CrPt₂Au in P4/mmm, no. 123 by r2SCAN → energy above hull 87 meV/atom, cohesive energy 4.79 eV/atom, states at Fermi level 0.56 per eV per atom, unenhanced Sommerfeld coefficient 5.28 mJ/(mol K²), density 17.18 g/cm³, formation energy with spin-orbit coupling -0.219 eV/atom
trititanium aluminide (Ti₃Al) in I4/mmm, no. 139 by r2SCAN → energy above hull 26 meV/atom, states at Fermi level 0.73 per eV per atom, unenhanced Sommerfeld coefficient 6.84 mJ/(mol K²), density 4.22 g/cm³ [observed: Ti3Al (P63/mmc): density = 4.2 g/cm³]